According to Boltzmann equation in r2SCAN+rVV10, Li2SiS3 [Cmc21] has a wave-like tunneling fraction of the lattice thermal conductivity at 300 K from the Boltzmann transport equation with r2SCAN of 3.00 %, a highest-to-lowest directional ratio of lattice thermal conductivity κ_l at 300 K obtained by solving the BTE with r2SCAN force constants of 1.39, a smallest principal value of the lattice thermal conductivity tensor at 300 K from the Boltzmann transport equation with r²SCAN of 5.07 W/mK, a mean ratio of phonon line width to phonon frequency at 300 K (DFT-BTE, r2SCAN) of 1.60 % and a BTE-calculated mean phonon thermal conductivity κ_ph at 300 K using the r²SCAN functional of 6.04 W/mK.